According to r2SCAN+rVV10, La2OScY in No. 123 has a mean La Bader volume of 30.0 Å³, a mean Y Bader volume of 28.9 Å³, a mean Sc Bader volume of 22.4 Å³ and a mean O Bader volume of 13.3 Å³.

According to DFT (r2SCAN), AlCaPt2 in No. 194 has a mean Ca Bader volume of 13.0 Å³, a mean Pt Bader volume of 28.2 Å³ and a mean Al Bader volume of 7.6 Å³.